DFT results

| Formula | Space group | Theory | Result |
|---|---|---|---|
| Nb2Ag | Fmmm | r2SCAN | C44 42.0 GPa; C55 77.3 GPa; C66 53.1 GPa |
| ZrAu₆In intermetallic | C2/m, No. 12 | r2SCAN | C11 199 GPa; C12 125 GPa; C13 111 GPa; C22 164 GPa; C23 129 GPa; C33 157 GPa |
| strontium nickel antimonide Sr₃Ni₂Sb₄ | C2/m, No. 12 | r2SCAN+rVV10 | C46 -1.2 GPa |
| K3La2BiS6 | C2/m | r2SCAN+rVV10 | C46 9.9 GPa |
| strontium gallium antimonide Sr₃GaSb₃ | P2₁/c, No. 14 | r2SCAN+rVV10 | C44 24.0 GPa; C55 26.4 GPa; C66 26.7 GPa; C15 -1.4 GPa; C25 5.0 GPa; C35 -6.6 GPa |
| Ag5SbO4 | C2/m | r2SCAN | C11 146 GPa; C12 71.8 GPa; C13 115 GPa; C22 181 GPa; C23 62.9 GPa; C33 122 GPa |
| lanthanum cobalt silicide La₃CoSi₃ | C2/m, No. 12 | r2SCAN | C44 51.7 GPa; C55 32.4 GPa; C66 37.9 GPa; C15 -8.2 GPa; C25 4.9 GPa; C35 0.9 GPa |
| strontium palladium antimonide Sr₂Pd₂Sb | C2/c, No. 15 | r2SCAN+rVV10 | C11 99.3 GPa; C12 45.7 GPa; C13 47.5 GPa; C22 94.3 GPa; C23 50.7 GPa; C33 95.9 GPa |
| manganese iron tin oxide Mn₂FeSnO₆ | P1, No. 1 | r2SCAN+U | C24 -2.2 GPa; C25 -12.4 GPa; C26 -3.7 GPa; C34 -14.8 GPa; C35 -11.3 GPa; C36 -2.2 GPa |
| Sr2Cu2O5 | Ima2 | r2SCAN | C44 62.0 GPa; C55 47.1 GPa; C66 44.0 GPa |
| CsVHP₃O₁₀ | C2/c, No. 15 | r2SCAN+U | C11 89.0 GPa; C12 40.2 GPa; C13 21.4 GPa; C22 121 GPa; C23 68.9 GPa; C33 88.8 GPa |
| barium indium selenide Ba₂InSe₄ | P2₁/m, No. 11 | r2SCAN+rVV10 | C46 -1.5 GPa |
| ordered In₀.₂₅Ga₀.₇₅N | Cm, No. 8 | r2SCAN | C44 88.0 GPa; C55 102 GPa; C66 81.5 GPa; C15 24.8 GPa; C25 -10.7 GPa; C35 -7.8 GPa |
| CaRhPdSn intermetallic | F4̄3m, No. 216 | r2SCAN | C11 121 GPa; C12 108 GPa; C44 44.1 GPa |
| YSbTe | P4/nmm, No. 129 | r2SCAN+rVV10 | C11 121 GPa; C12 61.6 GPa; C13 32.1 GPa; C33 115 GPa; C44 18.6 GPa; C66 71.7 GPa |
| Ca₂InSn₃ intermetallic | Cmmm, No. 65 | r2SCAN | C11 74.3 GPa; C12 32.8 GPa; C13 31.0 GPa; C22 60.3 GPa; C23 29.8 GPa; C33 77.1 GPa |
| C8HCsN4O2 | P-1 | r2SCAN+rVV10 | C44 6.5 GPa; C55 8.1 GPa; C66 12.1 GPa; C14 0.5 GPa; C15 4.0 GPa; C16 -9.7 GPa |
| yttrium silver indium sulfide Y₃Ag₄InS₈ | R3̄m, No. 166 | r2SCAN+rVV10 | C11 130 GPa; C12 60.1 GPa; C13 55.3 GPa; C33 89.0 GPa; C44 5.8 GPa; C14 -2.9 GPa |
| Sr3YAg4 | P4/mmm | r2SCAN | C11 57.9 GPa; C12 29.4 GPa; C13 25.5 GPa; C33 60.1 GPa; C44 16.7 GPa; C66 19.9 GPa |
| iron cobalt aluminum silicide FeCoAlSi | Pmmm, No. 47 | r2SCAN | C11 389 GPa; C12 135 GPa; C13 136 GPa; C22 462 GPa; C23 114 GPa; C33 441 GPa |
| ScNbNi4Al2 | P4/mmm | r2SCAN | C11 278 GPa; C12 86.6 GPa; C13 128 GPa; C33 227 GPa; C44 68.7 GPa; C66 41.9 GPa |
| Co₃Sn(PO₄)₄ | Pm, No. 6 | r2SCAN+U | C44 53.9 GPa; C55 48.9 GPa; C66 39.7 GPa; C15 0.5 GPa; C25 0.0 GPa; C35 7.6 GPa |
| zirconium zinc carbide Zr₃ZnC | Cmcm, No. 63 | r2SCAN | C44 81.4 GPa; C55 78.3 GPa; C66 76.5 GPa |
| RuS2 | Pnnm | r2SCAN | C11 285 GPa; C12 60.9 GPa; C13 140 GPa; C22 423 GPa; C23 65.6 GPa; C33 314 GPa |